First-principles data

Q: What does PBEsol+DMFT give for WIrCoCu (space group F-43m) (at 6 GPa)?
A: The electronic heat capacity coefficient γ is 19.276 mJ/(mol K²).